With r²SCAN+rVV10, we obtain for PtCd2In (P42/mnm) an elastic shear modulus of 37 GPa and a Young's modulus (Y) of 97 GPa.
Calculations on a (100) slab of thorium sesquiselenide (Pnma) with r2SCAN meta-GGA yield a surface energy γ of 0.64 J m⁻².
Calculations on I-42d CuAlTe2(001) on P4/nmm SrTiN2(001) with r²SCAN+rVV10 yield a closest atomic contact across the interface of 2.39 angstrom.
Calculations on LiInZrBr6 (P-31c) with r²SCAN+rVV10 yield an in-plane electron effective mass m*ab of 1.5 m_0 and an electron m* (∥ c) of 1.0 m_0.
With r2SCAN meta-GGA, we obtain for NaZnSiO3(OH) (P212121) a K0 of 73 GPa.
With r2SCAN meta-GGA, we obtain for Mg8IrGa2 (C2/m) an Ir 5d projected DOS at the Fermi level (states/eV per Ir atom) of 0.24, a Ga 4s projected DOS at the Fermi level (states/eV per Ga atom) of 0.037 and a Ga 4p projected DOS at the Fermi level (states/eV per Ga atom) of 0.71.
With r²SCAN+rVV10, we obtain for RbIO3(11-20) with a Nb(110) overlayer a closest atomic contact across the interface of 2.02 angstrom and a dipole-induced potential shift at the interface of 0.233 eV.
Calculations on ferroelectric orthorhombic HfO2(100) with a TiSi(210) overlayer with r²SCAN+rVV10 yield a closest atomic contact across the interface of 1.95 angstrom and a dipole-induced potential shift at the interface of -0.22 eV.
With r2SCAN meta-GGA, we obtain for MgZr3CN3 (Pm-3m) a polarised reflectance contrast ΔR at 633 nm of 0 points, a ⟨ε2^inter⟩ (λ = 800–2500 nm) of 5.4, a spectrally averaged (700–1350 nm) volume-normalised absorption of a small nanosphere in water of 19.8 μm² per μm³ and a spectrally averaged (400–700 nm) volume-normalised absorption of a small nanosphere in water of 10.0 μm² per μm³.
Calculations on TiWPtAl3 (Amm2) with PBEsol+DMFT yield a maximum long-time d-shell magnetic moment in the paramagnetic phase of 0.090 μB, a max. instantaneous d moment of 1.603 μB and a m*/m_band of 1.077.
With r2SCAN meta-GGA, we obtain for Nb2RuTe4 (C2/m) a 46 component of the elastic stiffness tensor in Voigt notation of 20.7 GPa.
Calculations on Na2Li3IrO6 (C2/m) with r2SCAN meta-GGA yield an EFG tensor eigenvalue Vzz for Na of -0.43 ×10²¹ V/m², an EFG asymmetry (Na) of 0.80, a magnitude of CQ(Na) of 1.08 MHz and a highest Na NQR frequency of 0.597 MHz.
Calculations on Co6Ga5Al (Cmmm) with r2SCAN meta-GGA yield an electronic DOS at the Fermi energy of 0.31 per eV per atom.
Calculations on MnFe3Se4 (P-42m) with GGA-PBEsol yield a magnetic moment of 0.03 μB per atom.
Calculations on CaPd4In2Al (R-3m) with r2SCAN meta-GGA yield an EFG tensor eigenvalue Vzz for Ca of -1.39 ×10²¹ V/m², an EFG asymmetry (Ca) of 0.00, a magnitude of CQ(Ca) of 1.37 MHz, a highest Ca NQR frequency of 0.294 MHz, an EFG tensor eigenvalue Vzz for In of 9.20 ×10²¹ V/m² and an EFG asymmetry (In) of 0.00.
Calculations on CaLaPdAu (F-43m) with GGA-PBEsol yield a lowest q = 0 optical phonon frequency ν_opt (minus sign if imaginary) of 46.52 cm^-1, a λ of 0.524 and a mean free path le of conduction electrons at room temperature of 5.117 nm.
Calculations on La6SnSb (P4/mmm) with r2SCAN meta-GGA yield a bandwidth of hyperbolic dispersion of 0.00 eV and a mean imaginary part of the interband dielectric function from 800 to 2500 nm of 43.
Calculations on Sr2AgZnN (P21/m) with r2SCAN meta-GGA yield an electronic DOS at the Fermi energy of 0.35 per eV per atom.
With r²SCAN+U shifted to the HSE06 gap, we obtain for LaNiNpO6 (P-31c) a static refractive index n(0) of 2.17, an electronic contribution to the dielectric constant of 4.72, a 589 nm refractive index of 2.28, a birefringence Δn at long wavelengths of 0.081, a 589 nm birefringence of 0.105 and a direct-transition absorption onset at α = 1 × 10⁴ cm⁻¹ of 2.55 eV.
With r²SCAN+rVV10, we obtain for KLi2BiCl6 (R-3) a formation enthalpy of -1.80 eV per atom.
Calculations on NiF3 (R-3) (at 600 K) with r²SCAN+U yield a frequency below which phonons contribute 50% of κL in 100 nm grains of 83 cm^-1 and a frequency below which phonons contribute 90% of κL in 100 nm grains of 157 cm^-1.
Calculations on single-layer SnSe contacted by Ni(111) with r²SCAN+rVV10 (remark: the sheet didn't stay whole) yield an unrelaxed work of separation W_sep of 1.66 J m⁻², a height of the monolayer above the substrate surface of 2.22 angstrom, a work function Φ of the contact of 4.98 eV and a VL shift on addition of the two-dimensional layer of -0.850 eV.
With r²SCAN+rVV10, we obtain for In2CrGeSe6 (C2/c) a hull distance of 119 meV per atom, a cohesive energy of the solid of 3.45 eV per atom and a mass per unit volume of 5.56 g/cm3.
With r²SCAN+U, we obtain for Ca2NbVO6 (P21/c) a maximum local spin magnetic moment μ_spin within a sphere of 1.47 μB and an energy by which the best altermagnetic configuration is favored over the best non-altermagnetic one of -8.6 meV per magnetic atom.
Calculations on electrons in C24H20BRb (I-42m) with HSE06+SOC yield a S (900 K, doping 1e+18 cm⁻³) of -733 μV K⁻¹, a S (900 K, doping 1e+19 cm⁻³) of -534 μV K⁻¹, a S (900 K, doping 1e+20 cm⁻³) of -336 μV K⁻¹ and a S (900 K, doping 1e+21 cm⁻³) of -140 μV K⁻¹.
With GGA-PBEsol, we obtain for lead metaantimonate (C2/m) a lowest q = 0 optical phonon frequency ν_opt (minus sign if imaginary) of 44.96 cm^-1, a mean electronic dielectric constant ε∞ of 4.795 and a polarization-averaged long-wavelength refractive index of 2.190. Measurements on PbSb2O6 (rosiaite) find a refractive index of 2.092 (at 589 nm, in the basal plane).
Calculations on Ca5Ge3H (I4/mcm) with r2SCAN meta-GGA yield a mean Bader basin volume V_Bader of Ca of 15.4 Å^3, a mean Bader basin volume V_Bader of Ge of 41.8 Å^3 and a mean Bader basin volume V_Bader of H of 13.0 Å^3.
Calculations on positive charge carriers (holes) in tetragonal spinel zinc germanate with HSE06+SOC yield a S (300 K, doping 1e+18 cm⁻³) of 724 μV K⁻¹, a S (300 K, doping 1e+19 cm⁻³) of 526 μV K⁻¹, a S (300 K, doping 1e+20 cm⁻³) of 329 μV K⁻¹ and a S (300 K, doping 1e+21 cm⁻³) of 146 μV K⁻¹.
With r²SCAN's bands fitted to HSE06's (with spin-orbit coupling), we obtain for Rb2MgSiTe4 (I-42m) a HSE06+SOC band gap of the bands used of 1.97 eV.
Calculations on Cr2Ti3Sn(PO4)6 (P1) with r²SCAN+U yield a theoretical lowest direct bandgap of 0.77 eV and a theoretical band gap including spin-orbit coupling of 0.66 eV.
Calculations on TbFe6Sn6 (Cmcm) with r2SCAN meta-GGA yield a mean Bader basin volume V_Bader of Tb of 16.9 Å^3, a mean Bader basin volume V_Bader of Fe of 13.7 Å^3 and a mean Bader basin volume V_Bader of Sn of 21.4 Å^3.
Calculations on Au5In (P4/mmm) with OFR2 yield a theoretical band gap of 0.00 eV.